First-principles data

DyLuIrAu intermetallic in F-43m by r²SCAN -> phonon-limited resistivity at 300 K along the best direction in r2SCAN 12.27 μΩ cm, ratio of the highest to the lowest resistivity by direction in r2SCAN 1.00, phonon-limited resistivity at 77 K by Ziman's formula in r2SCAN 2.76 μΩ cm, rise of the phonon-limited resistivity with temperature at 300 K in r2SCAN 0.340 % per K, Drude lifetime of the electrons at 300 K in r2SCAN 11.0 fs, plasma energy in r2SCAN 6.01 eV
ErHg in Pm-3m by r²SCAN -> phonon-limited resistivity at 300 K along the best direction in r2SCAN 29.12 μΩ cm, ratio of the highest to the lowest resistivity by direction in r2SCAN 1.00, phonon-limited resistivity at 77 K by Ziman's formula in r2SCAN 6.65 μΩ cm, rise of the phonon-limited resistivity with temperature at 300 K in r2SCAN 0.339 % per K, Drude lifetime of the electrons at 300 K 6.5 fs, plasma energy in r2SCAN 5.10 eV